Computed values

Compound & Space group & Functional & Entropy at 298.15 K [J/(mol K)] \\
\hline
BaAgP & P-6m2 & PET-OMAD-S (machine-learned potential) & 124.35 \\